First-principles data

## PdNi4Ta (space group F-43m, No. 216)
DFT-r2SCAN results
plasma frequency: 3.35 eV
RMS Fermi velocity: 3.17 ×10⁵ m/s
ρ·λ: 14.8 ×10⁻¹⁶ Ω m²
current spin polarisation P: -35 %

## Ge/Si0.28125Ge0.71875 on Si0.25Ge0.75(001)
HSE06 + spin-orbit coupling results
conduction band discontinuity ΔE_c (positive if higher in Si0.28125Ge0.71875): -0.067 eV
valence band discontinuity ΔE_v (positive if higher in Ge): 0.280 eV
computed band gap E_g of Ge: 0.704 eV
computed band gap E_g of Si0.28125Ge0.71875: 0.917 eV

## ZnBeS2 (space group P-4m2, No. 115)
DFT-PBEsol results
stiffness matrix element C13: 68.14 GPa
stiffness matrix element C33: 133.9 GPa
stiffness matrix element C44: 61.05 GPa
polycrystalline Poisson's ratio ν (Hill average): 0.276
longitudinal wave speed c_L in a polycrystal: 6.578 km/s
polycrystalline transverse sound velocity: 3.662 km/s

## MnFe2Al (space group I4/mmm)
PBEsol+DMFT results
long-time d-shell moment in the paramagnet (maximum over sites): 2.358 Bohr magnetons
largest instantaneous d-electron local moment: 2.812 Bohr magnetons

## CuSi (space group Immm, No. 71), 2.5 GPa
DFT-r2SCAN results
volume: 14 Å³/atom

## Pt5Pd7 (space group C2/m, No. 12)
DFT-r2SCAN results
Pd-4d N(E_F) per eV per Pd atom: 1.25
Pt-5d N(E_F) per eV per Pt atom: 1.36

## AgNb5 (space group P4/mmm, No. 123)
DFT-HSE06 results
computed bandgap: 0.0 eV

## MnNd2BaS5 (space group I4/mcm, No. 140)
DFT-r2SCAN results
remark: 4f levels left out
convex hull distance ΔE_hull: 8 meV per atom
D_calc: 4.94 g/cc
M_tot (excl. 4f): 0.00 μB per formula unit

## AlHf2 (space group I4/mcm, No. 140)
DFT-r2SCAN results
L* (CIELAB colour): 75
a*: -5
CIE b*: -1
chroma in the CIE L*a*b* colour space: 5

## Zn3BaLi4F12 (space group R32, No. 155)
DFT-r2SCAN results
first-neighbor distance r(Li–F): 1.78 Å
first-neighbor distance r(Zn–F): 2.00 Å
first-neighbor distance r(Ba–F): 2.62 Å

## Bi6O5F8 (space group P1, No. 1)
DFT-r2SCAN results
C11: 96.7 GPa
C12: 32.8 GPa
C13: 38.7 GPa
C22: 126 GPa
C23: 46.1 GPa
C33: 119 GPa

## Ca3SiO (space group Imma, No. 74), B_Si center, at the defect's most favorable μ limit
r2SCAN with HSE06 band edges results
defect formation energy E^f for a mid-gap Fermi level: 2.04 eV

## Fe(110) bonded to Sr-terminated SrVO3(001)
r2SCAN+rVV10 results
work of separation (WoS): 1.26 J/m^2
W_adh (upper limit 2 × metal surface energy): 1.26 J/m^2
contact angle: 124 deg
interlayer distance at the interface: 2.74 Å

## BaMnTcO6 (space group P312)
r2SCAN+U results
first-neighbor distance r(Mn–O): 1.90 Å
first-neighbor distance r(Tc–O): 1.91 Å
first-neighbor distance r(Ba–O): 2.70 Å

## La4GeSe2S (space group Imma)
r2SCAN+rVV10 results
normalized first moment of the occupied Ge 4p projected density of states about E_F: -1.52 eV
number of 4p electrons per selenium atom in filled states: 4.5
normalized first moment of the occupied Se 4p projected density of states about E_F: -4.15 eV
number of 3p electrons per sulfur atom in filled states: 4.6
normalized first moment of the occupied S 3p projected density of states about E_F: -4.46 eV

## NiRuCoAl (space group Pmmm, No. 47)
WC results
electronic DOS in a window of about ±0.2 eV centered on the Fermi energy: 1.060 states/eV per atom
mean Fermi speed: 2.221 10⁵ m/s
electron spin polarization in an energy window around E_F: -50.44 %
maximum site-projected spin moment: 1.704 Bohr magnetons

## CuCoY2 (space group P4/mmm, No. 123)
DFT-r2SCAN results
remark: not the ground state
stiffness matrix element C12: 43.55 GPa
stiffness matrix element C13: 48.04 GPa
stiffness matrix element C33: 131.1 GPa
stiffness matrix element C44: 39.48 GPa
maximum site-projected spin moment: 1.457 Bohr magnetons
polycrystalline Poisson's ratio ν (Hill average): 0.271

## Ti4ZnInP2 (space group P-6m2)
MACE-MPA-0 (machine-learned potential) results
minimum optical phonon frequency ω_min at the Γ point (imaginary modes negative): 75.33 cm^-1

## Zr4Tl2N3 (space group P-3m1, No. 164)
DFT-r2SCAN results
D_calc: 9.30 g/cc
crystal binding energy relative to isolated atoms: 5.88 eV per atom
total DOS at the Fermi energy: 0.432 per eV per atom

## Sn2In2Sr (space group I4/mmm, No. 139)
DFT-r2SCAN results
volume: 31 Å³/atom

## InSc3O (space group Pm-3m, No. 221), (111) face, terminated by half a layer of O over Sc3In
DFT-r2SCAN results
tensile surface stress τ averaged over in-plane directions: 0.7 N/m

## KGeAsSe3 (space group P21/m, No. 11)
r2SCAN+rVV10 results
conduction-band effective mass along b: 0.18 m₀
electron effective mass m_e* at 5° to [101]: 0.66 m₀
electron effective mass m_e* at 19° to [10−1]: 4.6 m₀

## PtY2Ge6 (space group Amm2, No. 38)
DFT-r2SCAN results
volume: 20 Å³/atom

## VCrSrO5 (space group C2/c, No. 15)
DFT-r2SCAN results
mean Cr spin moment together with the spin it induces in its surroundings: 2.88 Bohr magnetons